First-principles data

Within r²SCAN with HSE06 band edges, an oxygen dopant on a phosphorus site in B6 P1 (R-3m, rhombohedral) (in the growth regime where the defect forms most readily) is found to have a formation energy with Fermi level in mid gap of 3.04 eV.